DFT results

Ta$_{3}$CP (No. 63) / DFT (r2SCAN) / cell volume (20 atoms) 278.5 Å³
YScPb (I4/mmm) / DFT (r2SCAN) / cell volume 326.7 Å³ / number of formula units Z 4
WNiSi (P3m1) / DFT (r2SCAN) / cell volume (12 atoms) 148.0 Å³
zinc-blende aluminium phosphide (No. 216) / DFT-LDA / cell volume (8 atoms) 161.3 Å³